DFT results

DFT-r2SCAN run on monoclinic CaF4Zn [No. 14] finished: hole effective mass along the b axis = 4.8 m_e, hole mass 15° off the ab-plane normal = 5.1 m_e, hole effective mass at 15° from the a axis = 10 m_e
r2SCAN+rVV10 run on monoclinic Ba3CaS6Sr2 [No. 12] finished: hole effective mass at 15° from the a axis = 1.0 m_e, hole mass transverse to that direction = 1.0 m_e
r2SCAN+U+rVV10 run on monoclinic CdFe2I8 [No. 12] finished: hole effective mass along the b axis = 1.4 m_e, hole mass 12° off the ab-plane normal = 5.2 m_e, hole effective mass at 12° from the a axis = 9.8 m_e
r2SCAN+rVV10 run on Na5CeSe4 [Immm] finished: hole effective mass along the a axis = 45 m_e
DFT-r2SCAN run on triclinic As26Ga27N [No. 1] finished: valence-band hole effective mass at an angle of 28° to the reciprocal axis a* = 0.34 m_e, mh* at 15° from [110] = 0.43 m_e, hole mass 16° off the ab-plane normal = 0.64 m_e
r2SCAN+rVV10 run on Cs3Tb2YSe6 [C2/m] finished: hole effective mass along the a axis = 0.56 m_e, hole effective mass along the b axis = 0.56 m_e, hole effective mass perpendicular to the ab plane = 3.9 m_e
DFT-r2SCAN run on tetragonal Na2O4RbTa [No. 121] finished: in-plane (ab) hole effective mass = 5.8 m_e, c-axis hole effective mass = 12 m_e
r2SCAN+U run on monoclinic BF5Fe [No. 15] finished: hole effective mass along the b axis = 32 m_e, hole effective mass along the a axis = 44 m_e
r2SCAN+U run on triclinic Cr4F11O [No. 1] finished: hole effective mass at 17° from the a axis = 26 m_e, hole effective mass mh* at 2° from the b* axis = 35 m_e
r2SCAN+rVV10 run on rhombohedral Cs4Pm3S8Y [No. 166] finished: in-plane (ab) hole effective mass = 0.72 m_e, c-axis hole effective mass = 4.1 m_e
r2SCAN+rVV10 run on Na2H2P2O6·6H2O [C2/c] finished: c-axis hole effective mass = 1.6 m_e
DFT-r2SCAN run on monoclinic ClCu2H3O3 [No. 12] finished: effective mass of holes at 18° to the c-axis = 2.0 m_e, hole effective mass along the b axis = 4.0 m_e, valence-band hole effective mass at an angle of 18° to the reciprocal axis a* = 5.7 m_e